compound  theory  remark  valence offset (film less substrate) [eV]  conduction offset (film less substrate) [eV]
tetragonal SnO₂(110) deposited on orthorhombic GeS(100)  r2SCAN+rVV10 with HSE06 band edges  -  -2.95  -1.78
rhombohedral Al₂O₃(011̄2) deposited on trirutile MgTa₂O₆(101)  r2SCAN+rVV10 with HSE06 band edges  -  -1.67  2.08
orthorhombic GeS(100) deposited on rhombohedral RbNdS₂(0001)  r2SCAN+rVV10 with HSE06 band edges  4f levels left out  -1.00  -2.38
chalcopyrite MgGeAs₂(101) deposited on tetragonal AgGaSe₂(101), coincidence cell 2  HSE06  this method missed its lab check  0.40  0.53
F-43m GaP(110) on I-42d ZnSiAs2(110)  r2SCAN+rVV10 with dielectric-dependent hybrid r2SCAN band edges  not checked against measurements  -0.39  0.14
TiO₂(112) [I4₁/amd] deposited on tetragonal Sr₃Ti₂O₇(001)  r2SCAN+rVV10 with HSE06 band edges  -  -2.16  -2.02
monoclinic Y₂SiO₅(101̄) deposited on tetragonal SnO₂(110)  r2SCAN+rVV10 with HSE06 band edges  -  0.21  3.92
Fm-3m RbH(100) on P42/mnm SnO2(100)  r2SCAN+rVV10 with HSE06 band edges  -  3.02  4.07